Simulation summary

Crystal	Symmetry	Case	Functional	Result
Cd₄TeSe₃	R3m	-	r2SCAN+rVV10	F_vib including zero-point energy at 50 K 20 meV per atom; F_vib including zero-point energy at 100 K 12 meV per atom; F_vib including zero-point energy at 200 K -18 meV per atom; F_vib including zero-point energy at 298 K -59 meV per atom; F_vib including zero-point energy at 600 K -229 meV per atom; F_vib including zero-point energy at 1000 K -514 meV per atom
CoNiInSb	P21	(100) surface, 14.6 Å film	WC	mean density of states in a window of roughly ±0.2 eV centred on EF 0.719 states/eV per atom